| crystal | space group | theory | result |
|---|---|---|---|
| Ga4P4S13Se3 | P1 | r2SCAN+rVV10 | unit cell volume 570.5 Å³; number of formula units Z 1 |
| Cs4Ba5Na3 | Amm2 | PBEsol | unit cell volume (24 atoms) 1429 Å³ |